Simulation summary

SrCd2In [P4/mmm], wavelength: 532, thickness: 10 | DFT (PBEsol) | minimum plasma energy over polarizations: 6.06 eV | power reflection coefficient at 532 nm: 78 % | plasmonic FOM (−Re ε/Im ε) at 532 nm: 1.83 | CIE 1976 lightness (L*): 91 | color coordinate a*: 0.00 | b* color value (+ yellow, − blue): 4
Sr2AlSi2 [I4/mmm], wavelength: 555, thickness: 10 | DFT (PBEsol) | minimum plasma energy over polarizations: 3.09 eV | second-highest principal plasma energy divided by the highest: 0.45 | power reflection coefficient at 555 nm: 53 % | plasmonic FOM (−Re ε/Im ε) at 555 nm: 0.46 | CIE 1976 lightness (L*): 78 | color coordinate a*: 1
hexagonal CaCuSi [P6$_3$/mmc, no. 194] | r2SCAN+rVV10 | minimum plasma energy over polarizations: 2.34 eV | solar absorptivity of a planar surface: 39 % | plasmonic FOM (−Re ε/Im ε) at 633 nm: 0.70 | power reflection coefficient at 633 nm: 61 % | daylight transmittance at a film thickness of 10 nm: 39 % | reflectance difference between polarizations at 633 nm: 44 points
monoclinic LuCBr [C2/m, no. 12] | r2SCAN+rVV10 | minimum plasma energy over polarizations: 0.40 eV | solar absorptivity of a planar surface: 54 % | plasmonic FOM (−Re ε/Im ε) at 633 nm: 0.00 | power reflection coefficient at 633 nm: 35 % | daylight transmittance at a film thickness of 10 nm: 95 % | reflectance difference between polarizations at 633 nm: 82 points
tetragonal Li$_4$Au$_2$InSn [P$\bar{4}$m2, no. 115] | r2SCAN meta-GGA | minimum plasma energy over polarizations: 5.67 eV | solar absorptivity of a planar surface: 24 % | plasmonic FOM (−Re ε/Im ε) at 633 nm: 3.57 | power reflection coefficient at 633 nm: 86 % | daylight transmittance at a film thickness of 10 nm: 70 % | reflectance difference between polarizations at 633 nm: 4 points
orthorhombic Li$_2$La$_2$Ge$_3$ [Cmcm, no. 63], wavelength: 633, thickness: 10 | r2SCAN+rVV10 | minimum plasma energy over polarizations: 1.18 eV | power reflection coefficient at 633 nm: 45 % | plasmonic FOM (−Re ε/Im ε) at 633 nm: 0.00 | CIE 1976 lightness (L*): 74 | color coordinate a*: 0.00 | b* color value (+ yellow, − blue): 2
L12 Cu$_3$Al | r2SCAN meta-GGA | minimum plasma energy over polarizations: 9.02 eV
rhombohedral Hf$_4$CN$_3$ [R$\bar{3}$m, no. 166], wavelength: 800, thickness: 10 | DFT (PBEsol) | minimum plasma energy over polarizations: 6.36 eV | second-highest principal plasma energy divided by the highest: 1 | power reflection coefficient at 800 nm: 94 % | plasmonic FOM (−Re ε/Im ε) at 800 nm: 6.50 | CIE 1976 lightness (L*): 87 | color coordinate a*: 2
tetragonal SrPtN [P4/mmm, no. 123], wavelength: 633, thickness: 10 | DFT (PBE) | minimum plasma energy over polarizations: 1.88 eV | optical transmission window width above the lowest-energy plasmon: 0.00 eV | power reflection coefficient at 633 nm: 47 % | plasmonic FOM (−Re ε/Im ε) at 633 nm: 0.00 | CIE 1976 lightness (L*): 75 | color coordinate a*: -3
monoclinic YCCl [P2$_1$/c, no. 14] | r2SCAN+rVV10 | minimum plasma energy over polarizations: 0.18 eV | solar absorptivity of a planar surface: 64 % | plasmonic FOM (−Re ε/Im ε) at 633 nm: 0.00 | power reflection coefficient at 633 nm: 25 % | daylight transmittance at a film thickness of 10 nm: 76 % | reflectance difference between polarizations at 633 nm: 20 points
hexagonal CsRb$_2$ [P6$_3$/mmc, no. 194], wavelength: 633, thickness: 10 | r2SCAN meta-GGA | minimum plasma energy over polarizations: 3.17 eV | second-highest principal plasma energy divided by the highest: 1 | optical transmission window width above the lowest-energy plasmon: 13.09 eV | power reflection coefficient at 633 nm: 72 % | plasmonic FOM (−Re ε/Im ε) at 633 nm: 2.78 | CIE 1976 lightness (L*): 85
orthorhombic NaB$_2$P$_2$ [Pmm2, no. 25] | r2SCAN meta-GGA | minimum plasma energy over polarizations: 2.04 eV | solar absorptivity of a planar surface: 50 % | plasmonic FOM (−Re ε/Im ε) at 633 nm: 1.43 | power reflection coefficient at 633 nm: 57 % | daylight transmittance at a film thickness of 10 nm: 94 % | reflectance difference between polarizations at 633 nm: 79 points
hexagonal BaGe$_3$ [P6$_3$/mmc, no. 194], wavelength: 633, thickness: 10 | DFT (PBEsol) | minimum plasma energy over polarizations: 2.85 eV | power reflection coefficient at 633 nm: 56 % | plasmonic FOM (−Re ε/Im ε) at 633 nm: 0.00 | CIE 1976 lightness (L*): 81 | color coordinate a*: -1 | b* color value (+ yellow, − blue): 2
Zr3ZnC [Pm-3m], wavelength: 633, thickness: 10 | DFT (PBEsol) | minimum plasma energy over polarizations: 3.83 eV | second-highest principal plasma energy divided by the highest: 1 | power reflection coefficient at 633 nm: 50 % | plasmonic FOM (−Re ε/Im ε) at 633 nm: 0.00 | CIE 1976 lightness (L*): 77 | color coordinate a*: -2
CsMgPo3 [Cmcm] | r2SCAN+rVV10 | minimum plasma energy over polarizations: 0.32 eV | solar absorptivity of a planar surface: 38 % | plasmonic FOM (−Re ε/Im ε) at 555 nm: 1.05 | power reflection coefficient at 555 nm: 65 % | daylight transmittance at a film thickness of 10 nm: 75 % | reflectance difference between polarizations at 555 nm: 61 points
trigonal PbNb$_2$CF$_2$ [P$\bar{3}$m1, no. 164], wavelength: 633, thickness: 10 | DFT (PBEsol) | minimum plasma energy over polarizations: 0.14 eV | optical transmission window width above the lowest-energy plasmon: 0.00 eV | power reflection coefficient at 633 nm: 64 % | plasmonic FOM (−Re ε/Im ε) at 633 nm: 0.51 | CIE 1976 lightness (L*): 80 | color coordinate a*: 4
tetragonal LuSeS [P4/nmm, no. 129] | r2SCAN meta-GGA | minimum plasma energy over polarizations: 0.84 eV | solar absorptivity of a planar surface: 41 % | plasmonic FOM (−Re ε/Im ε) at 633 nm: 1.32 | power reflection coefficient at 633 nm: 67 % | daylight transmittance at a film thickness of 10 nm: 87 %
cubic K$_2$Au [Fm$\bar{3}$m, no. 225] | r2SCAN meta-GGA | minimum plasma energy over polarizations: 2.21 eV | solar absorptivity of a planar surface: 62 % | plasmonic FOM (−Re ε/Im ε) at 633 nm: 0.63 | power reflection coefficient at 633 nm: 50 % | daylight transmittance at a film thickness of 10 nm: 76 %
Li5Pd2Ga [P-4m2], wavelength: 633, thickness: 10 | DFT (PBEsol) | minimum plasma energy over polarizations: 4.86 eV | second-highest principal plasma energy divided by the highest: 1 | power reflection coefficient at 633 nm: 75 % | plasmonic FOM (−Re ε/Im ε) at 633 nm: 1.43 | CIE 1976 lightness (L*): 87 | color coordinate a*: 3
monoclinic Ba$_2$AcNb$_7$O$_{17}$ [P2/m, no. 10], wavelength: 555, thickness: 200 | r2SCAN meta-GGA | minimum plasma energy over polarizations: 0.64 eV | second-highest principal plasma energy divided by the highest: 0.49 | power reflection coefficient at 555 nm: 16 % | plasmonic FOM (−Re ε/Im ε) at 555 nm: 0.00 | CIE 1976 lightness (L*): 47 | color coordinate a*: 0.00
Zr3Ru2Pd [Cmmm], wavelength: 633, thickness: 10 | DFT (PBE) | minimum plasma energy over polarizations: 3.98 eV | power reflection coefficient at 633 nm: 53 % | plasmonic FOM (−Re ε/Im ε) at 633 nm: 0.01 | CIE 1976 lightness (L*): 75 | color coordinate a*: 3 | b* color value (+ yellow, − blue): 0.00
orthorhombic ScCuSi [Pnma, no. 62], wavelength: 633, thickness: 10 | DFT (PBE) | minimum plasma energy over polarizations: 1.54 eV | power reflection coefficient at 633 nm: 54 % | plasmonic FOM (−Re ε/Im ε) at 633 nm: 0.00 | CIE 1976 lightness (L*): 76 | color coordinate a*: 3 | b* color value (+ yellow, − blue): 4
rhombohedral Ta$_2$Ga$_6$SnC [R$\bar{3}$m, no. 166], wavelength: 532, thickness: 10 | DFT (PBEsol) | minimum plasma energy over polarizations: 3.55 eV | second-highest principal plasma energy divided by the highest: 1 | power reflection coefficient at 532 nm: 82 % | plasmonic FOM (−Re ε/Im ε) at 532 nm: 1.24 | CIE 1976 lightness (L*): 92 | color coordinate a*: -1
hexagonal PtAsS [P$\bar{6}$m2, no. 187] | r2SCAN meta-GGA | minimum plasma energy over polarizations: 0.77 eV | solar absorptivity of a planar surface: 65 % | daylight transmittance at a film thickness of 200 nm: 0.0 %